DFT results

Task: estimate the r2SCAN+rVV10 shifted to the HSE06 gap result for RbCuIrBr6 [C2].
Answer: static refractive index n(0) 2.14, ε_inf 4.60, refractive index at a wavelength of 589 nm 2.04, Δn(λ → ∞) 0.309, Δn at 589 nm 0.240 and lowest photon energy with direct absorption coefficient α_dir ≥ 1 μm⁻¹ 1.45 eV